DFT results

With r2SCAN meta-GGA, we obtain for Li1 Ni4 Pa1 in F4̄3m a cell volume per atom of 13 A^3/atom.
Calculations on As1 Mn3 N1 in I4/mcm with r²SCAN + SOC yield a magnetic anisotropy energy density of 0.26 MJ/m³ and an E_MAE of 0.037 meV per magnetic atom.
Calculations on Au3 Ba2 O6 Y1 in P4/mmm with MACE-MPA-0 (machine-learned potential) yield a cell volume per atom of 18 A^3/atom.
Calculations on P on S's site in RbNaS in P4/nmm with HSE06 hybrid DFT yield a (2+/1+) charge transition level above the VBM of 0.32 eV, a (2+/1+) charge transition level below the CBM of 3.14 eV, a (1+/0) charge transition level above the VBM of 0.61 eV, a (1+/0) charge transition level below the CBM of 2.85 eV, a (0/1−) charge transition level above the VBM of 2.02 eV and a (0/1−) charge transition level below the CBM of 1.45 eV.